Formula	Symmetry	Functional	Result
monoclinic CuPtHf4	P2/m	DFT (r2SCAN)	cell volume V 113.3 Å³; number of formula units Z 1
tetragonal AlFeGe	P4_2/mmc	DFT (r2SCAN)	cell volume V 86.48 Å³; number of atoms in the cell 6
monoclinic CuNiCo2	Cm	DFT-PBEsol	cell volume V 85.49 Å³; number of formula units Z 2
tetragonal WN (tungsten mononitride)	I4_1md	DFT (r2SCAN)	cell volume V 81.35 Å³; number of formula units Z 4
La2SBr2	R-3m	r2SCAN+rVV10	cell volume V (hexagonal axes, Z = 3) 453.8 Å³; volume per atom 30.25 Å³
rhombohedral Bi2Sb2Se3	R-3m	r2SCAN+D4	cell volume V (hexagonal axes, Z = 3) 646.2 Å³
SrRu2As2	I4/mmm	DFT (r2SCAN)	cell volume V 198.9 Å³; number of atoms in the cell 10; volume per atom 19.89 Å³
monoclinic Rh3LaSb2	C2/m	DFT (r2SCAN)	cell volume V 723.2 Å³; number of atoms in the cell 36; volume per atom 20.09 Å³
hexagonal W2NbTaTe8	P-6m2	vdW-DF-C09	cell volume V 305.9 Å³; number of atoms in the cell 12; volume per atom 25.49 Å³
orthorhombic TaGe2 (tantalum digermanide)	Fddd	optB88-vdW	cell volume V (24 atoms) 409.3 Å³
monoclinic ThCdLi2Te4	P2/m	CAM-B3LYP	cell volume V 240.1 Å³; number of formula units Z 1; volume per atom 30.01 Å³
tetragonal MgLiCsS2	I-4m2	DFT-PBEsol	cell volume V 240.6 Å³; number of atoms in the cell 10